First-principles data

Compound  Space group  Method  Remark  Result
beryllium phosphide (Be₃P₂)  P4̄m2  r²SCAN  -  volume of the unit cell 65.65 Å³; number of atoms in the cell 5
potassium carbide KC  Immm  PBE+D3  -  cell volume V (8 atoms) 207.9 Å³; volume per atom 25.98 Å³
La-Cu-Ga compound LaCuGa₂  R3̄m  r²SCAN  -  unit-cell volume (hexagonal axes, 12 atoms) 249.6 Å³
Li4Pd4Ge  I4/mmm  GGA-PBEsol  -  conventional cell volume (18 atoms) 241.6 Å³
YSeF  P4/nmm  SevenNet-l3i5 (machine-learned potential)  -  cell volume V (Z = 2) 108.4 Å³; volume per atom 18.07 Å³
Ga₂AlNAs₂  I4̄m2  PET-MAD-S 1.6 (machine-learned potential)  -  volume of the conventional unit cell 221.4 Å³; number of formula units Z 2
Nb-Ru-Ni-Al compound NbRu₅NiAl₅  I4̄m2  r2SCAN+rVV10  -  unit cell volume (Z = 2) 321.8 Å³
TiTaGe₂Si₂  C2  PET-OMAD-S (machine-learned potential)  -  cell volume (12 atoms) 178.2 Å³
magnesium cadmium selenide MgCdSe₂  Pmn2₁  PET-OMAD-S (machine-learned potential)  -  cell volume 199.6 Å³; number of formula units Z 2
SnSi₄C₅  R3m  GFN1-xTB (tight binding)  -  conventional cell volume (hexagonal axes) 349.7 Å³; number of formula units Z 3; volume per atom 11.66 Å³
GeBiSbTe₄  I4̄m2  r²SCAN  -  unit-cell volume (Z = 2) 460.6 Å³
In₂NCl  Pmn2₁  PBE+D3(BJ)  -  unit-cell volume 192.0 Å³; number of formula units Z 2
B2 VRu  Pm3̄m  HSE06  -  volume of the unit cell (Z = 1) 26.18 Å³; volume per atom 13.09 Å³
AuPbAsO₄  P1̄  MACE-MPA-0 (machine-learned potential)  doubtful: it relaxed to a cell whose proportions differ from the given one's by over 8%  cell volume (Z = 2) 256.7 Å³
Mn-Fe-Pt-Ni compound Mn₂FePtNi₄  Cmmm  HSE06  -  volume of the conventional unit cell (16 atoms) 203.3 Å³; volume per atom 12.71 Å³
BaSnO2  Pmmn  rev-vdW-DF2  -  cell volume V (8 atoms) 191.9 Å³
lithium iron fluoride LiFeF₄  C2  r²SCAN  -  unit-cell volume 373.0 Å³; number of formula units Z 6; volume per atom 10.36 Å³
Sr3ZrHf2O9  P4/mmm  r²SCAN  -  cell volume (Z = 1) 209.9 Å³
zinc iridium telluride ZnIr₂Te₄  Fd3̄m  LDA  -  unit-cell volume 1374 Å³; number of formula units Z 8
NiBr2  P42/mnm  rev-vdW-DF2  doubtful  cell volume V (6 atoms) 130.9 Å³; volume per atom 21.82 Å³
barium strontium zirconium oxide BaSrZr₂O₆  Fm3̄m  MACE-MPA-0+D3(BJ) (machine-learned potential)  -  cell volume 594.5 Å³; number of atoms in the cell 40
La-Pd-Ga compound LaPd₂Ga  R3̄m  GGA-PBEsol  -  unit cell volume (hexagonal axes, 12 atoms) 240.8 Å³
Na2InAlSe2S2  C2  r2SCAN+SOC  -  unit cell volume 418.7 Å³; number of formula units Z 2; volume per atom 26.17 Å³
Pd-Cu-Ag-Sn compound Pd₂CuAgSn₈  I4/mmm  MACE-MPA-0 (machine-learned potential)  -  volume of the unit cell (24 atoms) 583.9 Å³; volume per atom 24.33 Å³
molybdenum sulfide selenide (MoSeS)  P3̄m1  optB86b-vdW  -  volume of the conventional unit cell 116.5 Å³; number of formula units Z 2; volume per atom 19.41 Å³
Zr-Ti-Zn compound ZrTiZn₁₇  R3m  r²SCAN  -  cell volume (hexagonal axes) 831.1 Å³; number of atoms in the cell 57
AgI₂(AsF₆)  P2/m  GGA-PBEsol  -  unit cell volume 211.8 Å³; number of atoms in the cell 10
kotulskite (palladium monotelluride)  -  r²SCAN  -  unit cell volume 87.03 Å³; number of atoms in the cell 4
stannite copper manganese tin selenide  I4̄2m  HSE06  -  unit cell volume 388.5 Å³; number of formula units Z 2
Ti3NbO8  Immm  GGA-PBEsol  -  cell volume (24 atoms) 257.2 Å³
Sr-Mg-Zn compound Sr₃MgZn₂  P4/mmm  r²SCAN  -  cell volume (6 atoms) 190.0 Å³; volume per atom 31.67 Å³
AgCu7O4  C2/m  SevenNet-l3i5 (machine-learned potential)  -  volume of the unit cell 322.5 Å³; number of atoms in the cell 24; volume per atom 13.44 Å³